Cs$_{2}$MnF$_{5}$ (P4/mmm, no. 123); r2SCAN; cell volume V 173.1 Å³; number of formula units Z 1; volume per atom 21.64 Å³
K2NaNiF6 (Fm-3m); r2SCAN; volume of the unit cell (40 atoms) 542.4 Å³
Gd$_{2}$NiAsP (P6$_{3}$/mmc, no. 194); PBE+U; conventional cell volume (Z = 2) 207.9 Å³
YAlGa$_{2}$N$_{4}$ (I$\bar{4}$, no. 82); r2SCAN; cell volume (16 atoms) 201.9 Å³; volume per atom 12.62 Å³
Ba2Ga6O11 (Pnnm); r2SCAN; cell volume 1032 Å³; number of formula units Z 4
Cs$_{2}$SiAs$_{2}$ (Ibam, no. 72); PBE; cell volume V (Z = 4) 745.8 Å³
LiCaMg$_{2}$ (P4/mmm, no. 123); PET-MAD-S 1.6 (machine-learned potential); cell volume V (4 atoms) 103.6 Å³
Na$_{4}$W$_{5}$S$_{20}$ (P1, no. 1); r2SCAN+rVV10; unit-cell volume 662.1 Å³; number of atoms in the cell 29; volume per atom 22.83 Å³
In (R$\bar{3}$m, no. 166); r2SCAN; unit cell volume (hexagonal axes) 80.78 Å³; number of atoms in the cell 3; volume per atom 26.93 Å³
1T-ZrS$_{2}$; r2SCAN+rVV10; volume of the unit cell (3 atoms) 68.55 Å³; volume per atom 22.85 Å³
LaPS$_{3}$ (Pna2$_{1}$, no. 33); r2SCAN; cell volume V 458.4 Å³; number of atoms in the cell 20
1T-PtSe$_{2}$; r2SCAN+rVV10; unit-cell volume 63.53 Å³; number of atoms in the cell 3
ErZnSn (P6$_{3}$/mmc, no. 194); r2SCAN; unit-cell volume 133.1 Å³; number of atoms in the cell 6
AlNbCN (C2/m, no. 12); PBEsol; unit-cell volume (Z = 4) 160.1 Å³; volume per atom 10.00 Å³
Sr8Hf3Ge5O24 (Pm-3m); r2SCAN; cell volume V 480.8 Å³; number of formula units Z 1
TiNbO$_{4}$ (Pmn2$_{1}$, no. 31); vdW-DF; unit cell volume (Z = 2) 139.9 Å³
Cu$_{2}$CdGeSe$_{2}$Te$_{2}$ (Fmm2, no. 42); PBEsol; cell volume V 807.2 Å³; number of formula units Z 4
TiAgCuAl (P4mm); PET-OMAD-S (machine-learned potential); cell volume V 58.73 Å³; number of atoms in the cell 4
LaNiP (P6$_{3}$/mmc, no. 194); r2SCAN; unit cell volume 229.9 Å³; number of atoms in the cell 12; volume per atom 19.16 Å³
Al₂GaInO₆ (No. 146); MACE-MPA-0 (machine-learned potential); conventional cell volume (hexagonal axes) 299.2 Å³; number of formula units Z 3
InAlS$_{2}$ (C2/m, no. 12); LDA; conventional cell volume 379.6 Å³; number of formula units Z 4
Nb$_{6}$InSn (Pm$\bar{3}$, no. 200); r2SCAN; unit cell volume (Z = 1) 149.4 Å³
Cs$_{3}$Rb$_{2}$CuSb$_{2}$ (R$\bar{3}$m, no. 166); PBEsol; volume of the unit cell (hexagonal axes, Z = 3) 971.3 Å³
Li$_{10}$Rh$_{2}$H$_{7}$ (P3m1, no. 156); r2SCAN; volume of the conventional unit cell (Z = 1) 177.3 Å³